Computed values

With r2SCAN meta-GGA, we obtain for NbRuGe (niobium ruthenium germanide) (space group Pnma) a net moment of 0.00 μB/formula unit. Calculations on HgSn4S8 (mercury tin sulfide) (space group R-3m) with r2SCANh yield a net moment of 0.00 μB/formula unit.